DFT results

Within r²SCAN, NbSn2 (Fddd) (at 2 GPa) is found to have a distance from tin to the furthest atom in its first coordination sphere of 3.634 Å and a ΔV/V of -1.822 %.